First-principles data

rhombohedral MoLa₂O₆ [R3̄, no. 148]
functional: r2SCAN meta-GGA
cell volume (hexagonal axes, 27 atoms): 383.4 Å³

orthorhombic Sn₄In [Cmmm, no. 65]
functional: r2SCAN meta-GGA
unit cell volume: 273.1 Å³
number of formula units Z: 2

monoclinic Sn₂NiSr [P2₁/m, no. 11]
functional: HSE06 hybrid DFT
volume of the conventional unit cell: 194.0 Å³
number of formula units Z: 2
volume per atom: 24.25 Å³

monoclinic Sn₄In₃Au [C2/m, no. 12]
functional: DFT (PBE)
unit cell volume (16 atoms): 461.3 Å³

Sr2AsBr [R-3m]
functional: r2SCANh
unit-cell volume (hexagonal axes): 398.8 Å³
number of formula units Z: 3

cubic NiFeGe [F4̄3m, no. 216]
functional: r2SCAN meta-GGA
unit cell volume (Z = 4): 170.0 Å³

Cs3F2Br [P-3m1]
functional: PET-OMat-S (machine-learned potential)
unit cell volume (Z = 1): 207.6 Å³

monoclinic Si₆CSn₃Ge₂ [C2, no. 5]
functional: DFT (PBEsol)
unit cell volume (Z = 2): 514.8 Å³

rhombohedral TlFeS₂O₈ [R3̄, no. 148]
functional: r2SCAN meta-GGA
conventional cell volume (hexagonal axes): 503.3 Å³
number of formula units Z: 3

monoclinic UH₈C₁₄O₆ [C2/m, no. 12]
functional: r2SCAN+rVV10
unit-cell volume: 644.4 Å³
number of formula units Z: 2

rhombohedral Zn₄HgSeS₂Te₂ [R3m, no. 160]
functional: PET-OMAD-S (machine-learned potential)
volume of the unit cell (hexagonal axes): 727.2 Å³
number of formula units Z: 3

monoclinic SnPbAg₂S₂Se₂ [C2, no. 5]
functional: DFT-LDA
volume of the conventional unit cell (16 atoms): 382.2 Å³
volume per atom: 23.89 Å³

orthorhombic CuZr₂GeSi₃ [Cmcm, no. 63]
functional: r2SCAN meta-GGA
unit cell volume: 456.1 Å³
number of atoms in the cell: 28
volume per atom: 16.29 Å³

monoclinic In₄N₂PAs [Pm, no. 6]
functional: PET-OMat-S (machine-learned potential)
conventional cell volume (Z = 1): 173.4 Å³

rhombohedral Ca₃Si₉B₃₆C [R3m, no. 160]
functional: r2SCAN meta-GGA
volume of the unit cell (hexagonal axes, 147 atoms): 1476 Å³

TaNb2Mo5C8 [Pm]
functional: PET-OMAD-S (machine-learned potential)
unit cell volume: 169.2 Å³
number of atoms in the cell: 16

beta-CuCNS [P6₃mc, no. 186]
functional: DFT (PBEsol)
volume of the unit cell (Z = 2): 133.2 Å³

Ag8RuV7F48 [R-3]
functional: r2SCAN meta-GGA
unit cell volume (hexagonal axes): 2686 Å³
number of atoms in the cell: 192

orthorhombic AgPtY₂ [Amm2, no. 38]
functional: DFT (PBEsol)
unit cell volume: 179.7 Å³
number of atoms in the cell: 8

tetragonal Pt₂ReTi₃ [P4/mmm, no. 123]
functional: DFT (PBEsol)
unit-cell volume (6 atoms): 90.65 Å³
volume per atom: 15.11 Å³

Cs2TeI6 [Fm-3m]
functional: HSE06 hybrid DFT
conventional cell volume: 1730 Å³
number of formula units Z: 4

rhombohedral Mg₃Ca₃Sb₄ [R3̄m, no. 166]
functional: r2SCAN meta-GGA
volume of the conventional unit cell (hexagonal axes, 60 atoms): 1748 Å³
volume per atom: 29.14 Å³

monoclinic ZrThTe₆ [Pm, no. 6]
functional: r2SCAN+D4
conventional cell volume (Z = 1): 266.8 Å³

trigonal Al₃Au₂AgSc₃ [P31c, no. 159]
functional: r2SCAN meta-GGA
cell volume V (18 atoms): 332.0 Å³

orthorhombic Hg₃Te₂Se [Imm2, no. 44]
functional: r2SCAN+rVV10
cell volume V (Z = 2): 392.9 Å³

Cs3Bi [Fm-3m]
functional: DFT (PBEsol)
cell volume: 776.0 Å³
number of atoms in the cell: 16
volume per atom: 48.50 Å³

rhombohedral AlCuTe₂ [R3m, no. 160]
functional: PET-MAD-S 1.6 (machine-learned potential)
unit-cell volume (hexagonal axes, Z = 3): 330.3 Å³
volume per atom: 27.53 Å³

orthorhombic CuYPbSe₂S [Cmcm, no. 63]
functional: r2SCAN meta-GGA
cell volume (Z = 4): 555.1 Å³

PtCoNi2Ge4 [Pm]
functional: DFT (PBEsol)
volume of the unit cell (Z = 1): 110.1 Å³

In2GaN2As [P3m1]
functional: DFT (PBEsol)
volume of the unit cell: 104.9 Å³
number of atoms in the cell: 6
volume per atom: 17.48 Å³

NbPt [Pmma]
functional: DFT-LDA
volume of the conventional unit cell: 62.18 Å³
number of formula units Z: 2

hexagonal CuHf₄GeN₂ [P6̄m2, no. 187]
functional: r2SCAN meta-GGA
unit cell volume: 120.0 Å³
number of atoms in the cell: 8